Simulation summary

[DFT (r2SCAN)] Ag6 Gd1 Na1 O8 in Pm3̄: weight fraction released as O₂ in the first step = 1.9 %
[DFT (r2SCAN)] Cu4 K1 Mg1 O13 V3 in P2₁/m: weight fraction released as O₂ in the first step = 8.3 %
[DFT (r2SCAN)] Cs4PbO4 in Cmcm: weight fraction released as O₂ in the first step = 2.0 %